With PET-OMat-S (machine-learned potential), we obtain for AuFe2Ta3 [#123] a cell volume V of 92.13 Å³ and a number of formula units Z of 1.

With r2SCAN, we obtain for C2NbW [#44] a volume of the conventional unit cell of 87.74 Å³ and a number of formula units Z of 2.

Calculations on half-Heusler yttrium platinum bismuthide with PET-OMat-S (machine-learned potential) yield a volume of the unit cell (12 atoms) of 307.1 Å³.

With MACE-MPA-0 (machine-learned potential), we obtain for F6FeGaRb [#149] a volume of the conventional unit cell of 157.9 Å³, a number of formula units Z of 1 and a volume per atom of 17.55 Å³.

Calculations on Ga2N5Sc3 [#139] with r2SCAN yield a unit cell volume of 215.5 Å³ and a number of formula units Z of 2.

Calculations on MgNa2Pb [#194] with r2SCAN+rVV10 yield a cell volume V of 224.4 Å³ and a number of formula units Z of 2.

With vdW-DF3-opt2, we obtain for tetragonal lead titanate [#99] a conventional cell volume of 63.85 Å³ and a number of formula units Z of 1.

Calculations on AuCuNi4Sn2 [#166] with PET-OMat-S (machine-learned potential) yield a conventional cell volume (hexagonal axes) of 338.0 Å³, a number of formula units Z of 3 and a volume per atom of 14.08 Å³.

With PBEsol, we obtain for CuO6SbSr2 [#225] a cell volume V of 489.2 Å³, a number of atoms in the cell of 40 and a volume per atom of 12.23 Å³.

Calculations on Ca3NP2Y [#71] with MACE-MPA-0 (machine-learned potential) yield a volume of the unit cell (14 atoms) of 313.0 Å³.

Calculations on LaIr [R-3m] with PBEsol yield a cell volume (hexagonal axes) of 351.4 Å³, a number of atoms in the cell of 12 and a volume per atom of 29.28 Å³.

Calculations on beta-W-type InNb3 with MS0 yield a conventional cell volume of 147.8 Å³, a number of formula units Z of 2 and a volume per atom of 18.47 Å³.